- (100) Bi2GeS4 surface (Pnma), top layer S, then Ge: r²SCAN+rVV10 γ_surf 0.33 J/m2
- MgZnO2 (I-42d), (101) surface, ending in half a plane of O over Mg, O and Zn: r2SCAN γ_surf 1.83 J/m2
- (001) V11Hf9Si10 surface (P4): r2SCAN γ_surf 2.40 J/m2
- (100) Ta2ZnO6 surface (Imm2), top layer 2 O, then ZnTa2O2: r2SCAN γ_surf 1.08 J/m2
- Nb2VO6 (P42/mnm), (001) surface, ending in half a plane of VO2 over NbO2: r2SCAN γ_surf 1.45 J/m2
- (001) CaFe2O4-type La2BaO4 surface, top layer O, then O and Ba: r2SCAN γ_surf 0.68 J/m2
- (101) SnCu2Tl2Te4 surface (Ibam): r²SCAN+rVV10 γ_surf 0.35 J/m2
- (201) Al3Mg2Si5 surface (Pm): r2SCAN γ_surf 0.71 J/m2